Within r²SCAN+rVV10, ordered Rb0.5K1.5InCl3 (C2/m) is found to have an occupation n_5p per In atom of 0.8, an occupation n_3p per Cl atom of 5.7 and a barycentre of the filled part of the Cl 3p band referenced to the valence band edge E_v of -2.12 eV.
NaSr3Sb2H (Immm) was studied in r²SCAN+SOC, where its valence-band spin-splitting energy equals 0.00 meV, its valence-band spin-splitting strength α_v equals 0.00 eV Å, its conduction-band spin splitting equals 0.00 meV and its conduction-band spin-splitting coefficient α equals 0.00 eV Å.
Within r²SCAN with HSE06 band edges, O on the P site in BeSiAsP (Cc) is found to have a zero-phonon energy for hole capture at a centre of charge 0 of 1.04 eV and a crossing-point barrier for nonradiative multiphonon hole capture by the center in charge state 0 of 0.01 eV.
Within r²SCAN+rVV10 shifted to the HSE06 gap, AgCd5Cl12 (C2/m) is found to have a n (λ = 589 nm, E at 38° to a) of 1.88, an index of refraction at 589 nm for light polarized 50° from the c-axis of 2.08 and a refractive index for 589 nm light polarised parallel to the b-axis of 2.22.
orthopyroxene zinc metasilicate was studied in r2SCAN, where its B/G equals 1.26, its longitudinal speed of sound equals 5.63 km/s, its transverse wave speed c_T equals 3.49 km/s, its average sound velocity equals 3.85 km/s, its Debye characteristic temperature equals 514 K and its minimum lattice thermal conductivity equals 1.4 W/m·K.
Within PBEsol, Pb3MgSnTe5 (R3m) is found to have a minimum optical phonon frequency ω_min at the Γ point (imaginary modes negative) of 33.45 1/cm.
CoNi2Pt3 (Cmmm) was studied in r²SCAN+SOC, where its spin-only saturation magnetization μ₀M_s equals 0.75 T.
Within r²SCAN+rVV10, C14H17ClN2 (P-1) is found to have a distance to the convex hull of 177 meV per atom, an E_coh of 4.75 eV/atom and a crystallographic density D_x of 1.36 g/cc.
Within r2SCAN, Mo2Fe3Al (P4/mmm) (remark: doubtful) is found to have a formation energy of 0.10 eV/atom.
Within r²SCAN+rVV10, Fm-3m Na2S(111) on Fm-3m Na2Se(111) is found to have an interface separation energy of 0.693 J/m2, a minimum interfacial distance of 2.78 Å and a potential step due to the interface dipole of -0.0707 eV.
BaFe2As2 (I4/mmm) was studied in r2SCAN (remark: may be too low, without LO-TO splitting), where its frequency of the highest phonon mode equals 266 1/cm.
Within r²SCAN shifted to the HSE06 gap, Sr2MnMoN4 (Pmmn) is found to have a theoretical absorption onset relative to the band gap of 0.49 eV, a threshold energy for direct absorption of 10 per micrometer of 2.87 eV, a coefficient of direct absorption for 589 nm light of 0.00 per μm and an ideal PCE at 0.5 μm absorber thickness (direct transitions only) of 12.6 %.
Within LDA, MoSi2-type Ti2Pd (I4/mmm) is found to have a DOS near E_F (about ±0.2 eV) of 0.657 states/eV per atom and an average v_F of 4.041 10⁵ m/s.
Li2HfF6 (P-31m) (at 300 K) was studied in r2SCAN, where its phonon frequency at 50% of cumulative κ_lat (grain size 100 nm) equals 79 1/cm and its phonon frequency at 90% of cumulative κ_lat (grain size 100 nm) equals 226 1/cm.
Electron carriers in Bi2MgTe4 (R-3m) was studied in r²SCAN+SOC (remark: The undoped crystal's own electrons and holes change the coefficient by 10 μV/K or more up to 10¹⁸ per cm³ at 300 K, up to 10¹⁹ at 600 K and up to 10¹⁹ at 900 K, and the second set's often at heavier doping and lower temperature too. Those values hang on the gap, and on giving electrons and holes the same relaxation time. r2SCAN usually makes a gap too narrow. HSE06 gives these bands a gap of 0.16 eV), where its S at carrier concentration 1e+18 cm⁻³ and T = 600 K equals -104 uV/K, its S at carrier concentration 1e+19 cm⁻³ and T = 600 K equals -157 uV/K and its S at carrier concentration 1e+20 cm⁻³ and T = 600 K equals -97 uV/K.
alpha-sodium ferrite (R-3m) (temperature: 600 K) was studied in r²SCAN+U, where its cubic-to-harmonic force ratio in percent at classical thermal displacements equals 24, its percent of heat-carrying phonon scattering due to four-phonon processes equals 13 and its Wigner coherence term as a percentage of total κ_L equals 7.
Within r2SCAN, Ni5SbP (P4/mmm) is found to have a bare intraband plasma frequency ħω_p of 4.39 eV, a lowest of the three principal unscreened plasma energies of 4.30 eV, a plasmonic figure of merit −ε′/ε″ at 633 nm of 0.26, a total solar absorptance of an opaque surface of 42 %, a visible light transmittance of a 10 nm film of 31 % and an average interband dielectric loss factor ε″ over the 800–2500 nm band of 30.
Within r²SCAN+rVV10, NaUI4 (C2/m) is found to have a magnetization of 0.14 T.
ScAg2Sn (Pmmn) was studied in r2SCAN, where its reflectance trough wavelength equals 390 nm and its dip reflectance equals 40 %.
Within r2SCAN, Ti4Si (P4/nmm) is found to have a formation energy of -0.30 eV/atom.
Within SevenNet-l3i5 (machine-learned potential), Cs2CuPbF6 (Fm-3m) is found to have a mean atomic volume of 18.7 Å^3/atom.
Ca2Zn2Ge (C2/m) was studied in r2SCAN, where its ε_1 at 633 nm equals 1.2 and its absorptive part ε_2 of the complex permittivity for 633 nm light equals 18.
RbTlMoBr6 (P-31c) was studied in r²SCAN+U+rVV10, where its occupation n_4p per Rb atom equals 6.0, its barycentre of the filled part of the Rb 4p band referenced to the valence band edge E_v equals -10.05 eV, its occupation n_6s per Tl atom equals 1.6, its barycentre of the filled part of the Tl 6s band referenced to the valence band edge E_v equals -4.38 eV, its occupation n_6p per Tl atom equals 1.1 and its occupation n_4d per Mo atom equals 4.6.
Within r²SCAN+U shifted to the HSE06 gap, SrV2O(PO4)2 (Pnma) is found to have a theoretical absorption onset relative to the band gap of 0.84 eV, a threshold energy for direct absorption of 10 per micrometer of 4.63 eV, a coefficient of direct absorption for 589 nm light of 0.00 per μm and an ideal PCE at 0.5 μm absorber thickness (direct transitions only) of 6.8 %.
Sc4RuPd3 (P4/mmm) was studied in r2SCAN, where its (ρλ)_max (worst transport axis) equals 13.5 ×10⁻¹⁶ Ω m².
LaCoAs2 (P4/nmm) was studied in r2SCAN, where its mean atomic volume equals 20.3 Å^3/atom.
Within r²SCAN+U, Fe2Mo3O8 (Cmc21) is found to have an electron DOS mass m_de of 14 m_0, an effective conduction band density of states (300 K) of 1.3e+21 cm⁻³, a ΔE to next CB (same spin) of 0.03 eV, a hole effective mass m_h* of 18 m_0, a density-of-states mass m_d* for holes of 14 m_0 and a hole effective density of states (Nv) at 300 K of 1.4e+21 cm⁻³.
Within r²SCAN+rVV10, C8H16N2O6 (P21/c) is found to have an occupation n_2p per N atom of 3.4 and a barycentre of the filled part of the N 2p band referenced to the valence band edge E_v of -7.81 eV.
Li5Co3O8 (C2/m) was studied in HSE06, where its largest absolute integrated magnetization in any Co atomic sphere equals 0.89 Bohr magnetons.
Na6Sn2Se7 (C2/c) was studied in r²SCAN+rVV10, where its theoretical SOC-corrected minimum direct gap equals 1.89 eV.
Rh2PtIn (I4/mmm) was studied in r2SCAN, where its magnetization equals 0.16 T and its spin polarization ratio at the Fermi level equals 26 %.
Within r2SCAN, ZnScGaO4 (R3m) is found to have an occupation n_3d per Zn atom of 9.9, a barycentre of the filled part of the Zn 3d band referenced to the valence band edge E_v of -4.11 eV, an occupation n_3d per Sc atom of 1.1, a barycentre of the filled part of the Sc 3d band referenced to the valence band edge E_v of -2.72 eV, an occupation n_4s per Ga atom of 0.5 and a barycentre of the filled part of the Ga 4s band referenced to the valence band edge E_v of -6.30 eV.